DFT results

We ran r2SCAN on L12 ScPt3 [Pm-3m] and found that its net magnetic moment is 0.00 μB per formula unit.
We ran r2SCAN on CrGe [P2_13, no. 198] and found that its net magnetic moment is 0.00 μB per formula unit.